Q: What does r²SCAN+rVV10 with HSE06 band edges give for orthorhombic BiF3(101) on a cubic Ge(111) substrate?
A: The ΔEv (BiF3 relative to Ge) is -5.12 eV.